Q: What does r2SCAN+rVV10 give for LaAg3Cl6 in R-3?
A: The lanthanum electric field gradient (Vzz) is -5.66 ×10²¹ V/m², the La-site field-gradient asymmetry parameter is 0.00, the La quadrupolar coupling constant CQ (absolute value) is 28.2 MHz, the highest NQR transition frequency for La is 6.04 MHz, the chlorine electric field gradient (Vzz) is 2.60 ×10²¹ V/m² and the Cl-site field-gradient asymmetry parameter is 0.65.

Q: What does a dielectric-dependent hybrid + SOC give for the Pb₀.₅Sr₀.₅HfO₃/KSb₀.₂₅Ta₀.₇₅O₃ interface (substrate: KTaO₃(001)) (remark: this method failed a lab check: barrier for electrons)?
A: The barrier height for electrons going from Pb0.5Sr0.5HfO3 to KSb0.25Ta0.75O3 is -1.012 eV.

Q: What does DFT-r2SCAN give for LaHfZrIr2 in I-4m2?
A: The occupation n_5d per La atom is 2.1, the band center ε_5d − EF of occupied La states is -2.17 eV, the occupation n_4f per La atom is 0.1, the band center ε_4f − EF of occupied La states is -1.92 eV, the occupation n_5d per Hf atom is 2.9 and the band center ε_5d − EF of occupied Hf states is -2.37 eV.

Task: estimate the DFT-r2SCAN result for Al₄Zn₃AgY₂ in P4̄m2, no. 115.
Answer: shortest Zn–Al bond length 2.42 Å, shortest Ag–Al bond length 2.55 Å and shortest Y–Zn bond length 3.16 Å

Task: estimate the DFT-r2SCAN result for CdCu₂Cl₄ in P4̄2m, no. 111.
Answer: volume per atom 23.4 A^3/atom

Task: estimate the DFT-r2SCAN result for Ta₃AsP₆O₂₄ in R3, no. 146.
Answer: elastic modulus c15 1.9 GPa

Q: What does DFT-r2SCAN give for Sc₃As₂P in P3̄m1, no. 164?
A: The band center ε_3p − EF of occupied P states is -2.74 eV.

Task: estimate the DFT-r2SCAN result for AlZnDy in P6₃/mmc, no. 194.
Answer: intensity reflection coefficient at 450 nm 35 %, intensity reflection coefficient at 550 nm 43 %, intensity reflection coefficient at 633 nm 51 % and intensity reflection coefficient at 650 nm 53 %

Q: What does DFT-HSE06 give for NpCe₂N₄ in Pbam, no. 55?
A: The theoretical band gap in one spin channel is 2.64 eV.

Q: What does Boltzmann equation in the hybrid HSE06, with Nd's mass set to 60 give for SnNd₂Te in I4₁/amd, no. 141 (temperature: 300, mass of: Nd, mass: 60.0)?
A: The phonon ⟨Γ/ω⟩ at 300 K (HSE06, BTE, modified mass for one element) is 0.57 %, the κC/(κP + κC) at T = 300 K (phonon BTE, HSE06, mass substitution on one element) is 2.44 %, the proportion of heat-carrying phonon scattering due to 4-phonon interactions at 300 K (Peierls-Boltzmann equation, HSE06 hybrid functional, one element assigned a different mass) is 8.5 % and the Λ50% of κL accumulation (300 K, BTE, HSE06, one element's mass changed) is 56.8 nm.

Task: estimate the DFT-HSE06 result for MnTl₂Br₄Cl in P4/mmm, no. 123.
Answer: largest magnitude of the magnetisation integrated over one Mn-centred atomic sphere 3.99 Bohr magnetons

Task: estimate the r2SCAN+U result for Ag2ZnCoF6 in P21/c.
Answer: m*_DOS (electrons) 0.45 m0, effective density of states in the conduction band at 300 K 7.6e+18 per cm³, energy distance to the next-lowest conduction band with the same spin orientation 1.79 eV, DOS effective mass m*_DOS (holes) 21 m0, valence-band effective DOS at 300 K 2.4e+21 per cm³ and energy offset ΔE to the next same-spin valence band 0.00 eV

Q: What does DFT-r2SCAN give for In₂Sc₄O₉ in P3̄c1, no. 165 (300 K)?
A: The lattice component of thermal conductivity (κl) is 9.7 W m-1 K-1, the isotope-pure lattice thermal conductivity (LTC) is 9.7 W m-1 K-1, the lattice thermal conductivity including grain-boundary scattering (100 nm grains) is 5.2 W m-1 K-1, the lattice thermal diffusivity αL is 3.6 mm²/s, the volumetric heat capacity at constant volume is 2.67 MJ/(m³ K) and the heat-capacity-weighted relative anharmonic linewidth (% of phonon frequency) is 1.6.

Q: What does DFT-r2SCAN give for Ga₂Rh₄CrY in P4/mmm, no. 123?
A: The shortest Cr–Rh bond length is 2.61 Å, the shortest Rh–Ga bond length is 2.61 Å and the shortest Y–Rh bond length is 2.78 Å.

Q: What does r2SCAN+U give for Cr₂BiYO₈ in F222, no. 22?
A: The distance to the convex hull is 48 meV per atom, the crystal density is 5.37 g/cm3 and the ΔHf (incl. SOC) is -2.159 eV atom⁻¹.

Q: What does DFT-r2SCAN give for GaMg₄Ca₅ in P4/mmm, no. 123?
A: The maximum ρλ over the transport axes is 15.4 ×10⁻¹⁶ Ω m².